DFT results

| compound | symmetry | functional | result |
|---|---|---|---|
| orthorhombic BaCl2 | Pnma | HSE06 | calculated smallest direct gap 6.35 eV |
| tetragonal ScZrSb | No. 139 | r2SCAN | Sc-site V_zz -2.92 ×10²¹ V/m²; electric field gradient asymmetry η at the scandium nucleus 0.00; absolute value of eQV_zz/h at the scandium nucleus 15.5 MHz; highest Sc NQR frequency 3.33 MHz; Zr-site V_zz 2.27 ×10²¹ V/m²; electric field gradient asymmetry η at the zirconium nucleus 0.34 |